Computed values

formula, symmetry, theory, result
Ag3Cd, P63/mmc, PBE, conventional cell volume 147.7 Å³; number of formula units Z 2
hexagonal yttrium indium oxide, "P63cm, No. 185", r2SCAN+D4, unit cell volume 417.6 Å³; number of atoms in the cell 30
BaTiHO2, P4/mbm, r2SCAN, unit-cell volume 130.2 Å³; number of atoms in the cell 10
cubic Al4 Ca1 Sr1, "F-43m, No. 216", r2SCAN, cell volume 536.9 Å³; number of formula units Z 4